Simulation summary

1. BaGaAlTe4 [P4/nbm, #125]: r2SCAN+rVV10 total magnetic moment 0.00 μB/formula unit
2. BaSiI [I41/a]: DFT-r2SCAN total magnetic moment 0.00 μB/formula unit
3. CaZnO2 [P4/mmm, #123]: DFT-r2SCAN total spin moment 0.00 μB/formula unit
4. K2PtCl6-type Rb2ZrI6: r2SCAN+rVV10 total spin moment per formula unit 0.00 μB
5. Ti6CN2 [P4_2/mnm, #136]: DFT-r2SCAN net magnetisation per formula unit 0.00 Bohr magnetons
6. Hg2MnPN4 [Fmm2]: DFT-HSE06 total magnetic moment 0.00 μB per formula unit
7. CuMn2Se2S2 [F-43m, #216]: DFT-r2SCAN total magnetic moment 7.0 μB/formula unit
8. Hf2Sb2N [P-3m1]: DFT-r2SCAN total spin moment 0.00 μB/formula unit